Calculated properties

crystal  symmetry  theory  result
NbV2S  Cmcm  r2SCAN  reflectance (450 nm) 54 %; reflectance (550 nm) 57 %; reflectance (633 nm) 58 %; reflectance (650 nm) 58 %
BaIr2Ga2  I4/mmm  r2SCAN  states at Fermi level with spin-orbit coupling 0.26 per eV per atom